Simulation summary

FePd₆Sc [Fm-3m, cubic] by r2SCAN => unscreened plasma energy of free electrons 4.54 eV, lowest plasmon 8.85 eV, sunlight absorbed by an opaque piece 40 %, daylight through a 10 nm film 15 %, mean interband ε2 from 800 to 2500 nm 34
Cs₄NNaPbS₃ [P1, triclinic] by r2SCAN => density 3.89 g/cm³, energy above competing phases 60 meV/atom, cohesive energy 3.01 eV/atom
In₅Mg₄Zn₂ [P2/m, monoclinic] by r2SCAN => elastic constant (C11) 65.3 GPa, elastic constant (C12) 43.2 GPa, elastic constant (C13) 41.0 GPa, elastic constant (C22) 63.7 GPa, elastic constant (C23) 39.6 GPa, elastic constant (C33) 71.4 GPa
AsGaInP [P-4m2, tetragonal], +1.5% strain applied along the [001] axis by HSE06 => lowest optical phonon at the zone centre (negative if imaginary) 54.39 cm⁻¹